First-principles data

At the r2SCAN meta-GGA level, intermetallic La3ZnSn2 (Pnma) shows a magnetic moment of 0.17 Bohr magnetons per atom.
At the PBEsol+SOC level, NbMo2CrN2 (P4mm) (+2% biaxial strain in the (001) plane) shows a magnetic moment of 0.32 Bohr magnetons per atom.
According to r2SCAN meta-GGA, intermetallic Ni2AuZn (P4/mmm) has a magnetic moment of 0.18 Bohr magnetons per atom.
According to v2-sregTM, intermetallic Co2Pd2Ni3 (C2/m) has a magnetic moment of 0.91 Bohr magnetons per atom.